Within r²SCAN, NiV<sub>2</sub>Se<sub>4</sub> in C2/m is found to have a nearest neighbours (V–Se) of 2.46 Å and a nearest neighbours (Ni–Se) of 2.50 Å.

ordered CdTe<sub>0.2</sub>S<sub>0.8</sub> (100) in I-4m2 (Cd<sub>5</sub>TeS<sub>4</sub> termination above Cd<sub>5</sub>TeS<sub>4</sub>, from the bulk band edges) was studied in HSE, where its surface ionization energy equals 5.91 eV.

CaPd<sub>2</sub>Al in R-3m was studied in r²SCAN, where its field gradient Vzz (Ca) equals -3.24 ×10²¹ V/m², its field gradient's asymmetry (Ca) equals 0.00, its quadrupole coupling size (Ca) equals 3.20 MHz, its highest NQR line (Ca) equals 0.686 MHz, its field gradient Vzz (Pd) equals 7.27 ×10²¹ V/m² and its field gradient's asymmetry (Pd) equals 0.00.

Rb2BiPaO6 in Fm-3m was studied in r²SCAN, where its mean electron mass equals 0.58 m_e.

Within GGA-PBEsol, Zn<sub>11</sub>Cr<sub>4</sub>TiN<sub>16</sub> in P-4 is found to have a net moment of 0.06 μB/atom.

Within rVV10, C20H16 in P-1 (remark: doubtful: the cell isn't fully relaxed) is found to have a hole mass (harmonic mean over directions) of 2.880 m_e.

Within HSE, Ba<sub>2</sub>Sr<sub>6</sub>Ca (100) in C2/m (18.7-Å-thick slab) is found to have a calculated band gap of 0.00 eV.

Within r²SCAN, against HSE06's band edges, Sb on S's site in MgZn3S4 in P-43m is found to have a defect's donor level, below the conduction-band bottom of 2.53 eV, a defect's acceptor level, above the valence-band top of 1.91 eV and a defect's deepest level, from the nearer band edge of 1.66 eV.

Sc<sub>3</sub>Ru<sub>2</sub>Sn in P4/mmm was studied in r²SCAN, where its energy of formation equals -0.66 eV/atom.

In<sub>2</sub>BiS<sub>4</sub> in Imma (uniaxial [010] strain of +1.5%) was studied in r²SCAN, where its lattice constant a equals 7.896 Å, its lattice constant b equals 8.225 Å, its lattice constant c equals 11.23 Å, its density equals 5.163 g/cm³, its mean distance to the nearest neighbour equals 2.642 Å and its shortest distance from S to its first shell of neighbours equals 2.581 Å.

Within r²SCAN, Ba<sub>3</sub>CuGa<sub>2</sub> in C2/c is found to have a plasma frequency of 2.22 eV, a rms Fermi velocity of 3.00 ×10⁵ m/s, a resistivity times mean free path of 32.5 ×10⁻¹⁶ Ω m², a lowest plasma frequency of 1.45 eV, a highest plasma frequency of 2.99 eV and a resistivity times mean free path along best axis of 18.9 ×10⁻¹⁶ Ω m².

The (001) surface of WAl3 in C2/m (slab: large) was studied in r²SCAN, where its adsorption energy of CO by r2SCAN equals -1.14 eV.